Calculated properties

HSE06 hybrid DFT predicts that the point defect C(O) in tetragonal bismuthyl chloride (space group #129) (remark: further charges may be stable) has an ε(4+/3+) − E_v of 1.57 eV, an E_c − ε(4+/3+) of 2.01 eV, an ε(3+/2+) − E_v of 1.90 eV, an E_c − ε(3+/2+) of 1.68 eV, an ε(2+/2-) − E_v of 2.25 eV and an E_c − ε(2+/2-) of 1.33 eV. r²SCAN+rVV10 with HSE06 band edges gives the point defect S(Br) in PrOBr (praseodymium oxide bromide) (space group #129) (remark: 4f levels left out) an ε(0/-) − E_v of 1.86 eV and an E_c − ε(0/-) of 3.67 eV. DD-RSH-CAM predicts that interstitial Dy in DyOF (space group R-3m) (remark: 4f levels left out) has an ε(3+/2+) − E_v of 5.39 eV, an E_c − ε(3+/2+) of 3.10 eV, an ε(2+/+) − E_v of 5.85 eV, an E_c − ε(2+/+) of 2.65 eV, an ε(+/0) − E_v of 6.87 eV and an E_c − ε(+/0) of 1.63 eV. r²SCAN with HSE06 band edges predicts that the point defect Va(Ru) in Nb2NiRuSn2 (space group #122) has an ε(2+/+) − E_v of 0.54 eV, an E_c − ε(2+/+) of 0.03 eV, an ε(+/0) − E_v of 0.56 eV and an E_c − ε(+/0) of 0.01 eV. HSE06 hybrid DFT gives the point defect H(i) in Na2S2O3 (disodium thiosulfate) (space group #14) an ε(+/-) − E_v of 2.65 eV and an E_c − ε(+/-) of 3.04 eV. HSE06 hybrid DFT predicts that Te on Ba's site in BaV2TeO8 (space group P21/c) (remark: From another starting structure this defect rearranged the whole cell, so a lower form exists, its energies are upper limits, and its levels may be wrong) has an ε(4+/2+) − E_v of 1.06 eV, an E_c − ε(4+/2+) of 2.82 eV, an ε(2+/+) − E_v of 1.67 eV and an E_c − ε(2+/+) of 2.21 eV. r²SCAN with HSE06 band edges gives the point defect Va(O) in SrCa2O3 (space group #164) (site 1b at 0 0 0.5) (remark: further charges may be stable) an ε(2+/+) − E_v of 2.27 eV, an E_c − ε(2+/+) of 2.73 eV, an ε(+/0) − E_v of 3.93 eV and an E_c − ε(+/0) of 1.08 eV. HSE06 hybrid DFT gives Zn on Ba's site in Ba2ZnMoO6 (space group Fm-3m) an ε(2+/0) − E_v of 0.91 eV, an E_c − ε(2+/0) of 2.71 eV, an ε(0/-) − E_v of 3.47 eV and an E_c − ε(0/-) of 0.16 eV. r²SCAN+rVV10 with HSE06 band edges gives O on As's site in Ga2SbAs (space group I-42d) an ε(+/-) − E_v of 0.33 eV and an E_c − ε(+/-) of 0.74 eV. HSE06 hybrid DFT gives Ag vacancy in CaAg2SiSe4 (space group I222) an ε(0/-) − E_v of 0.02 eV and an E_c − ε(0/-) of 0.78 eV. r²SCAN+rVV10 with HSE06 band edges predicts that F on Te's site in LaBi3Te6 (space group P21/m) (site 2e at 0.97 0.25 0.11) has an ε(+/-) − E_v of 0.81 eV and an E_c − ε(+/-) of 0.32 eV. r²SCAN with HSE06 band edges gives the point defect Mo(Pb) in Pb2ZrTiO6 (lead zirconate titanate 50/50) (space group #160) (site 3a at 0 0 0) an ε(4+/3+) − E_v of 1.72 eV, an E_c − ε(4+/3+) of 2.16 eV, an ε(3+/2+) − E_v of 1.95 eV, an E_c − ε(3+/2+) of 1.93 eV, an ε(3-/4-) − E_v of 3.45 eV and an E_c − ε(3-/4-) of 0.43 eV. r²SCAN with HSE06 band edges predicts that the point defect S(Zn) in Zn2SeS (space group #156) (site 1b at 1/3 2/3 0.48) (remark: further charges may be stable) has an ε(-/2-) − E_v of 1.89 eV and an E_c − ε(-/2-) of 0.77 eV. r²SCAN with HSE06 band edges gives the point defect In(i) in indium orthovanadate-V (remark: further charges may be stable) an ε(3+/2+) − E_v of 2.08 eV and an E_c − ε(3+/2+) of 0.95 eV. r²SCAN with HSE06 band edges gives interstitial H in Sr2Bi2O2Se3 (space group C2/m) an ε(+/-) − E_v of 1.28 eV and an E_c − ε(+/-) of 0.41 eV. PBE0 gives the point defect Mg(B) in h-boron nitride an ε(+/0) − E_v of 1.35 eV and an ε(0/-) − E_v of 2.22 eV.